body-centered cubic Mo, -0.75% biaxial strain in the (111) plane by PBEsol+DMFT => largest persistent d-electron local moment in the paramagnet 0.000 μ_B, maximum instantaneous local moment of a d shell 1.748 μ_B, quasiparticle mass enhancement 1.100
BaCaGa<sub>3</sub> in Cmcm, #63 by DFT-r2SCAN => elastic tensor component C<sub>11</sub> 67.7 GPa, elastic tensor component C<sub>12</sub> 25.0 GPa, elastic tensor component C<sub>13</sub> 18.7 GPa, elastic tensor component C<sub>22</sub> 77.7 GPa, elastic tensor component C<sub>23</sub> 26.0 GPa, elastic tensor component C<sub>33</sub> 83.9 GPa
ScZr<sub>2</sub>N in Cmmm, #65 by PET-MAD-S 1.6 (machine-learned potential) (remark: without LO-TO splitting) => highest-frequency Γ mode without LO–TO splitting 570 cm^-1
rhombohedral Sb<sub>2</sub>TeSe<sub>2</sub>(0001) on cubic Dy<sub>2</sub>O<sub>3</sub>(110) by r2SCAN+rVV10 => work of separation W<sub>sep</sub> 0.454 J m⁻², minimum interfacial distance 2.68 angstrom, dipole-induced potential shift at the interface 0.165 eV
(0001)-oriented Ba<sub>2</sub>P surface in R-3m, #166 by DFT-r2SCAN => vacuum work function 2.74 eV
YCrS3 in Pnma by DFT-r2SCAN => elastic tensor component C<sub>11</sub> 102 GPa, elastic tensor component C<sub>12</sub> 58.1 GPa, elastic tensor component C<sub>13</sub> 82.4 GPa, elastic tensor component C<sub>22</sub> 189 GPa, elastic tensor component C<sub>23</sub> 52.5 GPa, elastic tensor component C<sub>33</sub> 181 GPa
(Sb<sub>x</sub>Bi<sub>1−x</sub>)<sub>2</sub>Se<sub>3</sub> (x = 0.75) in Pnma, #62, random alloy by DFT-HSE06 => calculated bandgap energy 1.45 eV
TaRuGe in P-6m2, #187 by PET-OMAD-S (machine-learned potential) => polycrystalline shear modulus in the Voigt-Reuss-Hill approximation 75.36 GPa, Hill-averaged Young's modulus 202.9 GPa, elastic constant C<sub>11</sub> 360.6 GPa, elastic constant C<sub>12</sub> 214.0 GPa, elastic constant C<sub>13</sub> 120.2 GPa, elastic constant C<sub>33</sub> 361.8 GPa
amorphous Al<sub>0.56</sub>Ta<sub>0.25</sub>Sr<sub>0.19</sub>O<sub>1.66</sub> by r2SCAN+rVV10 (remark: a learned potential made the glass) => volumetric mass density 4.932 g/cc, elastic modulus 102.126 GPa, mean cationic coordination number ⟨CN⟩ 5.293, average nearest-neighbor bond length 2.052 angstrom, formation energy relative to the pure elements -3.208 eV per atom
MgAgAs-type ScAuSn, Sc self-interstitial (Sc<sub>i</sub>), in the growth that favours it most by r2SCAN with HSE06 band edges (remark: further charges may be stable) => E<sub>f</sub>(q = +3, E<sub>F</sub> = E<sub>VBM</sub>) 2.03 eV, E<sub>f</sub>(q = +2, E<sub>F</sub> = E<sub>VBM</sub>) 2.17 eV, E<sub>f</sub>(q = +1, E<sub>F</sub> = E<sub>VBM</sub>) 2.40 eV, E<sub>f</sub>(q = 0, E<sub>F</sub> = E<sub>VBM</sub>) 2.69 eV
Mn<sub>4</sub>Co<sub>8</sub>ZnIn<sub>3</sub> in Pm-3m, #221 by DFT (LDA) => S-wave velocity of the polycrystalline material 2.870 km/s, Debye temperature Θ<sub>D</sub> from the average sound velocity 420.2 K
TlPb<sub>2</sub>BrF<sub>4</sub> in P4/mmm, #123 by r2SCAN shifted to the HSE06 gap + spin-orbit coupling => RI (long-wavelength limit) 2.00, ε<sub>inf</sub> 4.01, refractive index at a wavelength of 589 nm 2.08, Δn (long-wavelength limit) 0.063, birefringence at a wavelength of 589 nm 0.076, Abbe number V<sub>d</sub> 18
W<sub>3</sub>GaAl<sub>3</sub>Ge<sub>2</sub> in C2, #5 by DFT-r2SCAN => interband ε<sub>2</sub> at 0.5 eV 21, interband ε<sub>2</sub> at 0.75 eV 14, interband ε<sub>2</sub> at 1 eV 21, interband ε<sub>2</sub> at 1.25 eV 20, interband ε<sub>2</sub> at 1.5 eV 16, interband ε<sub>2</sub> at 2 eV 17
K<sub>7</sub>Ta(SO<sub>4</sub>)<sub>6</sub> in R-3, #148 by DFT-r2SCAN => mean Bader atomic volume of potassium 20.4 Å^3, mean Bader atomic volume of tantalum 9.0 Å^3, mean Bader atomic volume of sulfur 3.7 Å^3, mean Bader atomic volume of oxygen 17.7 Å^3
C<sub>49</sub>-TiSi<sub>2</sub> on top of InP(001) by r2SCAN with HSE06 band edges (remark: this method failed a lab check: a barrier's change between two contacts on one III–V crystal; this method failed a lab check: a barrier's change between two nitrides or other such compounds on Si or Ge) => n-SBH 0.283 eV, p-SBH 1.05 eV
FeScTeO<sub>6</sub> in P4<sub>2</sub>nm, #102 by r2SCAN+U => Curie–Weiss temperature -51 K
Ag<sub>3</sub>IF<sub>3</sub> in C2/m, #12 by DFT-r2SCAN => Ag 4d PDOS at E<sub>F</sub> (states/eV/Ag atom) 0.84, I 5p PDOS at E<sub>F</sub> (states/eV/I atom) 1.13, F 2p PDOS at E<sub>F</sub> (states/eV/F atom) 0.38
ordered Mg<sub>0.125</sub>Zn<sub>0.875</sub>O in P3m1, #156, neutral O-site vacancy (V<sub>O</sub>), site 3d at 0.5 0.5 0.38, O-rich by DFT-r2SCAN => formation energy before geometry optimization 4.51 eV, net magnetic moment change Δμ 0.0 μ_B
CrV<sub>16</sub>O<sub>41</sub> in Pmm2, #25 by r2SCAN+U+rVV10 => average electron effective mass 6.40 m_e
Sc3ZnAl3Ge2 in P-62m by DFT-r2SCAN => absorption cross section per unit volume of a small sphere in water from 400 to 700 nm 11 μm²/μm³, absorption cross section per unit volume of a small sphere in water from 700 to 1350 nm 3.9 μm²/μm³
(011)-oriented NaAlS<sub>2</sub> surface in Pbca, #61 by r2SCAN+rVV10 => surface energy per unit area 0.67 J m⁻²
MgCu<sub>6</sub>Ge<sub>2</sub> in P4/mmm, #123 by DFT-r2SCAN => resistivity–mean free path product along the worst axis 12.0 ×10⁻¹⁶ Ω m²
C<sub>12</sub>H<sub>9</sub>BrO in Cc, #9 by r2SCAN+rVV10 shifted to the HSE06 gap => refractive index at 589 nm for light polarized along b 1.64, RI at 589 nm (close to the ab-plane normal) 1.85, refractive index n at 7° from [100] (λ = 589 nm) 2.06
Ca<sub>3</sub>Ni<sub>4</sub>Ge<sub>2</sub> in C2/m, #12 by DFT-r2SCAN => per-atom electron population of the occupied Ni(3d) states 9.0, occupied Ni 3d band center relative to the Fermi level -1.80 eV, per-atom electron population of the occupied Ge(4s) states 1.6, occupied Ge 4s band center relative to the Fermi level -9.22 eV, per-atom electron population of the occupied Ge(4p) states 3.7, occupied Ge 4p band center relative to the Fermi level -3.30 eV